DFT-r2SCAN run on tetragonal In2 Rb1 S4 Tl1 in P4/mcc finished: theoretical density = 5.00 g/cm^3, ΔE vs. competing phases = 30 meV per atom, cohesive energy of the solid = 3.34 eV per atom
DFT-r2SCAN run on orthorhombic Cu1 Ir1 La6 in Amm2 finished: net magnetization = 0.17 μB/atom
DFT-PBEsol run on 3C-carborundum in F-43m, +2% uniaxial deformation along [110], cell otherwise fixed finished: average nearest-neighbor distance ⟨d_NN⟩ = 1.891 angstrom, minimum distance from C to its nearest neighbors = 1.891 angstrom, maximum distance from C to its first-shell neighbors = 1.907 angstrom
DFT-r2SCAN run on K3CuO3 in Cmcm finished: cell volume per atom = 18.9 Å^3/atom
PET-OMAD-S (machine-learned potential) run on hcp rhenium, under biaxial strain of -2.4% in the (0001) plane finished: lowest optical phonon frequency at Γ (imaginary shown as negative) = 134.8 1/cm
PET-OMat-S+D3(BJ) (machine-learned potential) run on tetragonal N2 Sc1 Y1 in P-4m2 finished: cell volume per atom = 16.1 Å^3/atom
DFT-PBE run on PuPdB2 in Pnma finished: cell volume per atom = 13.4 Å^3/atom
DFT-PBEsol run on cubic Mg1 Sn1 Zn1 in F-43m finished: electronic density of states near the Fermi level (within about 0.2 eV) = 0.236 states/eV per atom, average band velocity magnitude at E_F = 9.061 10⁵ m/s, VRH shear modulus G = 25.11 GPa, Hill Young's modulus E_H = 65.46 GPa, elastic modulus C11 = 84.00 GPa, elastic modulus C12 = 41.15 GPa
DFT-PBEsol run on tetragonal Ag1 Ru1 Ti1 W1 in P4mm finished: lowest optical phonon frequency at Γ (imaginary shown as negative) = 120.0 1/cm
DFT-r2SCAN run on monoclinic O5 Os1 Sr2 in C2/c finished: theoretical density = 6.72 g/cm^3, ΔE vs. competing phases = 53 meV per atom, cohesive energy of the solid = 5.46 eV per atom
DFT-r2SCAN run on CsCl-type caesium bromide in Pm-3m finished: theoretical min. direct gap = 5.19 eV; vs measured: band gap = 7.3 eV
r2SCAN+D4 run on monoclinic TeI (tellurium(I) iodide) in C2/m finished: minimum splitting between the top two valence bands near the VBM = 0.33 eV, smallest principal effective mass of holes = 0.45 m₀, highest hole effective mass in any crystal direction = 0.78 m₀, energy separation to the next band at the valence band maximum = 0.52 eV, larger of the average electron and hole effective masses = 0.57 m₀
DFT-HSE06 run on tetragonal Ba1 Cs2 O2 in I-42d finished: theoretical E_g = 3.05 eV
DFT-PBE run on cubic Li1 Mg1 Pd2 in Fm-3m finished: net magnetization = 0.00 μB/atom
DFT (LDA) run on Bi2Te3 (bismuth(III) telluride), freestanding sheet, bilayer, one layer rotated by 180°, Te directly above Te finished: ionization potential (IP) = 5.30 eV
DFT-r2SCAN run on tetragonal Al1 Ga1 Ru1 in I4mm finished: RMS Fermi velocity v_F,rms = 2.58 10⁵ m/s
DFT-r2SCAN run on hexagonal C1 N2 Nb1 W2 in P-6m2 finished: formation enthalpy = -0.66 eV per atom
r2SCAN+rVV10 run on 3R-calcium disilicide finished: theoretical density = 2.39 g/cm^3, ΔE vs. competing phases = -13 meV per atom, cohesive energy of the solid = 4.39 eV per atom, density of states at the Fermi energy = 0.22 per eV per atom; vs measured: CaSi2 (C12, R-3m): density = 2.5 g/cm³
DFT-r2SCAN run on rhombohedral B2 Lu2 N1 in R-3m finished: optical transmission window width above the lowest-energy plasmon = 0.00 eV, width of the hyperbolic energy window = 0.15 eV, chroma = 6, color coordinate L* = 68, redness (a*) = 0.00, b* = 6
DFT-PBE run on cubic Ag6 Na1 Pd1 in Fm-3m finished: cell volume per atom = 17.9 Å^3/atom
DFT-PBE run on SmTiSi in P4/nmm finished: theoretical density = 5.84 g/cm^3, ΔE vs. competing phases = 19 meV per atom
DFT-r2SCAN run on trigonal Co1 Ga2 Ge1 Ni1 in P3m1 finished: theoretical density = 8.14 g/cm^3, ΔE vs. competing phases = 23 meV per atom, cohesive energy of the solid = 4.04 eV per atom, density of states at the Fermi energy = 0.27 per eV per atom
DFT-PBEsol run on ZrRuN in P4/nmm finished: theoretical density = 8.368 g/cm^3, average nearest-neighbor distance ⟨d_NN⟩ = 2.117 angstrom, lattice constant a = 3.002 angstrom, unit cell dimension c = 9.084 angstrom, average Ru-site bond length (5 nearest neighbors) = 2.146 angstrom
r2SCAN+rVV10 run on Cs2As3 in Fmmm finished: net magnetization = 0.00 μB/atom